Calculated properties

Compound	Symmetry	Theory	Result
LaIrC<sub>2</sub>	Cc	r2SCAN	convex hull distance ΔE<sub>hull</sub> 12 meV/atom; E<sub>coh</sub> 6.99 eV per atom; total DOS at the Fermi energy 0.15 per eV per atom; unrenormalised electronic heat capacity coefficient 1.36 mJ/(mol K²); density 9.68 g/cc; formation energy per atom including spin-orbit coupling -0.412 eV per atom
Y<sub>2</sub>Cu<sub>4</sub>ZnSi<sub>3</sub>	P-4m2	r2SCAN	convex hull distance ΔE<sub>hull</sub> 9 meV/atom; E<sub>coh</sub> 4.48 eV per atom; total DOS at the Fermi energy 0.30 per eV per atom; unrenormalised electronic heat capacity coefficient 7.1 mJ/(mol K²); density 6.13 g/cc
CaPdSi	P2<sub>1</sub>/c	r2SCAN	convex hull distance ΔE<sub>hull</sub> 7 meV/atom; E<sub>coh</sub> 4.44 eV per atom; total DOS at the Fermi energy 0.37 per eV per atom; unrenormalised electronic heat capacity coefficient 2.64 mJ/(mol K²); density 4.93 g/cc
BaZnIn	P-6m2	r2SCAN	convex hull distance ΔE<sub>hull</sub> 65 meV/atom; E<sub>coh</sub> 2.37 eV per atom; total DOS at the Fermi energy 0.48 per eV per atom; unrenormalised electronic heat capacity coefficient 3.39 mJ/(mol K²); density 5.62 g/cc
Co3Pt	I4/mmm	r2SCAN	convex hull distance ΔE<sub>hull</sub> 51 meV/atom; E<sub>coh</sub> 5.03 eV per atom; total DOS at the Fermi energy 0.80 per eV per atom; unrenormalised electronic heat capacity coefficient 7.48 mJ/(mol K²); density 12.71 g/cc; formation energy per atom including spin-orbit coupling -0.061 eV per atom
Zr<sub>4</sub>TiIn<sub>5</sub>	P4/mmm	r2SCAN	convex hull distance ΔE<sub>hull</sub> 13 meV/atom; E<sub>coh</sub> 4.34 eV per atom; total DOS at the Fermi energy 0.54 per eV per atom; unrenormalised electronic heat capacity coefficient 12.7 mJ/(mol K²); density 7.64 g/cc
Ba<sub>2</sub>PdGe	Amm2	r2SCAN	convex hull distance ΔE<sub>hull</sub> 43 meV/atom; E<sub>coh</sub> 3.67 eV per atom; total DOS at the Fermi energy 0.40 per eV per atom; unrenormalised electronic heat capacity coefficient 3.76 mJ/(mol K²); density 5.80 g/cc
Rh<sub>13</sub>Ir<sub>3</sub>	Amm2	r2SCAN	convex hull distance ΔE<sub>hull</sub> 54 meV/atom; E<sub>coh</sub> 5.72 eV per atom; total DOS at the Fermi energy 1.40 per eV per atom; unrenormalised electronic heat capacity coefficient 52.6 mJ/(mol K²); density 14.34 g/cc; formation energy per atom including spin-orbit coupling 0.031 eV per atom
La<sub>3</sub>MnCo<sub>8</sub>	R3m	r2SCAN	convex hull distance ΔE<sub>hull</sub> 147 meV/atom; E<sub>coh</sub> 4.33 eV per atom; total DOS at the Fermi energy 0.77 per eV per atom; unrenormalised electronic heat capacity coefficient 21.6 mJ/(mol K²); density 8.22 g/cc
WRuB	Pnma	r2SCAN	convex hull distance ΔE<sub>hull</sub> 51 meV/atom; E<sub>coh</sub> 7.04 eV per atom; total DOS at the Fermi energy 0.43 per eV per atom; unrenormalised electronic heat capacity coefficient 3.03 mJ/(mol K²); density 14.02 g/cc; formation energy per atom including spin-orbit coupling -0.215 eV per atom
BaNiIn	P2<sub>1</sub>/m	r²SCAN+rVV10	convex hull distance ΔE<sub>hull</sub> 94 meV/atom; E<sub>coh</sub> 3.56 eV per atom; total DOS at the Fermi energy 0.64 per eV per atom; unrenormalised electronic heat capacity coefficient 4.53 mJ/(mol K²); density 6.10 g/cc
Ba<sub>2</sub>In<sub>3</sub>Sn	Cm	r2SCAN	convex hull distance ΔE<sub>hull</sub> 43 meV/atom; E<sub>coh</sub> 3.06 eV per atom; total DOS at the Fermi energy 0.38 per eV per atom; unrenormalised electronic heat capacity coefficient 5.34 mJ/(mol K²); density 6.13 g/cc; formation energy per atom including spin-orbit coupling -0.640 eV per atom
ScPdAu	I4mm	r2SCAN	convex hull distance ΔE<sub>hull</sub> 21 meV/atom; E<sub>coh</sub> 4.72 eV per atom; total DOS at the Fermi energy 0.54 per eV per atom; unrenormalised electronic heat capacity coefficient 3.84 mJ/(mol K²); density 10.98 g/cc; formation energy per atom including spin-orbit coupling -0.880 eV per atom
RhCuAl2	P4/mmm	r2SCAN	convex hull distance ΔE<sub>hull</sub> 63 meV/atom; E<sub>coh</sub> 4.82 eV per atom; total DOS at the Fermi energy 0.33 per eV per atom; unrenormalised electronic heat capacity coefficient 3.12 mJ/(mol K²); density 6.98 g/cc
TaPt<sub>3</sub>	P6<sub>3</sub>/mmc	r2SCAN	convex hull distance ΔE<sub>hull</sub> 27 meV/atom; E<sub>coh</sub> 6.99 eV per atom; total DOS at the Fermi energy 0.45 per eV per atom; unrenormalised electronic heat capacity coefficient 4.24 mJ/(mol K²); density 20.39 g/cc; formation energy per atom including spin-orbit coupling -0.725 eV per atom
Li<sub>4</sub>Pd<sub>3</sub>	I4/mmm	r2SCAN	convex hull distance ΔE<sub>hull</sub> 21 meV/atom; E<sub>coh</sub> 3.02 eV per atom; total DOS at the Fermi energy 0.22 per eV per atom; unrenormalised electronic heat capacity coefficient 3.71 mJ/(mol K²); density 6.14 g/cc
SrPd<sub>2</sub>Ag<sub>10</sub>	Fmmm	r2SCAN	convex hull distance ΔE<sub>hull</sub> 32 meV/atom; E<sub>coh</sub> 3.10 eV per atom; total DOS at the Fermi energy 0.30 per eV per atom; unrenormalised electronic heat capacity coefficient 9.2 mJ/(mol K²); density 9.36 g/cc
TiRhPt	P6<sub>3</sub>/mmc	r2SCAN	convex hull distance ΔE<sub>hull</sub> 45 meV/atom; E<sub>coh</sub> 6.13 eV per atom; total DOS at the Fermi energy 0.62 per eV per atom; unrenormalised electronic heat capacity coefficient 4.38 mJ/(mol K²); density 12.99 g/cc; formation energy per atom including spin-orbit coupling -0.852 eV per atom
SrLaZn<sub>4</sub>	Imm2	r2SCAN	convex hull distance ΔE<sub>hull</sub> 6 meV/atom; E<sub>coh</sub> 2.25 eV per atom; total DOS at the Fermi energy 0.83 per eV per atom; unrenormalised electronic heat capacity coefficient 11.70 mJ/(mol K²); density 5.89 g/cc
HfSiS	P4/nmm	r2SCAN	convex hull distance ΔE<sub>hull</sub> 0.0 meV/atom; E<sub>coh</sub> 5.92 eV per atom; total DOS at the Fermi energy 0.12 per eV per atom; unrenormalised electronic heat capacity coefficient 0.84 mJ/(mol K²); density 7.94 g/cc; formation energy per atom including spin-orbit coupling -1.258 eV per atom
Rh<sub>2</sub>NiSb	P4/mmm	r2SCAN	convex hull distance ΔE<sub>hull</sub> 54 meV/atom; E<sub>coh</sub> 4.75 eV per atom; total DOS at the Fermi energy 0.32 per eV per atom; unrenormalised electronic heat capacity coefficient 3.00 mJ/(mol K²); density 11.11 g/cc; formation energy per atom including spin-orbit coupling -0.222 eV per atom
Sc6NiBi2	P-62m	r2SCAN	convex hull distance ΔE<sub>hull</sub> 9 meV/atom; E<sub>coh</sub> 4.26 eV per atom; total DOS at the Fermi energy 0.65 per eV per atom; unrenormalised electronic heat capacity coefficient 13.77 mJ/(mol K²); density 6.02 g/cc; formation energy per atom including spin-orbit coupling -0.528 eV per atom
Ca<sub>4</sub>Ni	Pm-3m	r2SCAN	convex hull distance ΔE<sub>hull</sub> 48 meV/atom; E<sub>coh</sub> 2.60 eV per atom; total DOS at the Fermi energy 0.65 per eV per atom; unrenormalised electronic heat capacity coefficient 7.60 mJ/(mol K²); density 2.10 g/cc
Zr<sub>2</sub>WCo<sub>3</sub>	R-3m	r2SCAN	convex hull distance ΔE<sub>hull</sub> 101 meV/atom; E<sub>coh</sub> 5.72 eV per atom; total DOS at the Fermi energy 0.72 per eV per atom; unrenormalised electronic heat capacity coefficient 10.14 mJ/(mol K²); density 9.97 g/cc; formation energy per atom including spin-orbit coupling -0.128 eV per atom
Sc<sub>3</sub>Co<sub>5</sub>B<sub>2</sub>	P4/mbm	r2SCAN	convex hull distance ΔE<sub>hull</sub> 31 meV/atom; E<sub>coh</sub> 5.22 eV per atom; total DOS at the Fermi energy 0.32 per eV per atom; unrenormalised electronic heat capacity coefficient 7.4 mJ/(mol K²); density 6.32 g/cc
La<sub>3</sub>SnO	C2/m	r²SCAN+rVV10	convex hull distance ΔE<sub>hull</sub> 67 meV/atom; E<sub>coh</sub> 5.46 eV per atom; total DOS at the Fermi energy 0.59 per eV per atom; unrenormalised electronic heat capacity coefficient 6.90 mJ/(mol K²); density 6.62 g/cc; formation energy per atom including spin-orbit coupling -1.658 eV per atom
YCu<sub>3</sub>Rh<sub>4</sub>O<sub>12</sub>	Im-3	r²SCAN+U	convex hull distance ΔE<sub>hull</sub> 44 meV/atom; total DOS at the Fermi energy 0.17 per eV per atom; unrenormalised electronic heat capacity coefficient 8.0 mJ/(mol K²); density 7.13 g/cc
SrRh<sub>2</sub>Zn<sub>9</sub>	I4<sub>1</sub>/amd	r2SCAN	convex hull distance ΔE<sub>hull</sub> 5 meV/atom; E<sub>coh</sub> 2.50 eV per atom; total DOS at the Fermi energy 0.41 per eV per atom; unrenormalised electronic heat capacity coefficient 11.5 mJ/(mol K²); density 7.63 g/cc
Y5BTe2	Pbam	r²SCAN+rVV10	convex hull distance ΔE<sub>hull</sub> 60 meV/atom; E<sub>coh</sub> 5.01 eV per atom; total DOS at the Fermi energy 0.59 per eV per atom; unrenormalised electronic heat capacity coefficient 11.20 mJ/(mol K²); density 5.59 g/cc; formation energy per atom including spin-orbit coupling -0.879 eV per atom
Sr<sub>3</sub>IrCu	Pmmn	r2SCAN	convex hull distance ΔE<sub>hull</sub> 72 meV/atom; E<sub>coh</sub> 3.40 eV per atom; total DOS at the Fermi energy 0.27 per eV per atom; unrenormalised electronic heat capacity coefficient 3.20 mJ/(mol K²); density 5.66 g/cc; formation energy per atom including spin-orbit coupling -0.100 eV per atom
ZrTa<sub>5</sub>Ru<sub>6</sub>	P2/m	r2SCAN	convex hull distance ΔE<sub>hull</sub> 58 meV/atom; E<sub>coh</sub> 7.36 eV per atom; total DOS at the Fermi energy 0.62 per eV per atom; unrenormalised electronic heat capacity coefficient 17.6 mJ/(mol K²); density 13.9 g/cc; formation energy per atom including spin-orbit coupling -0.427 eV per atom
GdUIr<sub>2</sub>	P2<sub>1</sub>/m	r2SCAN	convex hull distance ΔE<sub>hull</sub> 0.0 meV/atom; E<sub>coh</sub> 6.73 eV per atom; total DOS at the Fermi energy 0.67 per eV per atom; unrenormalised electronic heat capacity coefficient 6.36 mJ/(mol K²); density 15.09 g/cc; formation energy per atom including spin-orbit coupling -0.808 eV per atom